Formula & Space group & Method & Unit cell volume [Å³] & Number of atoms in the cell \\
\hline
ordered Ba$_{0.8}$Sr$_{0.2}$Mg & P4/mmm, tetragonal & r²SCAN & 409.6 & 10 \\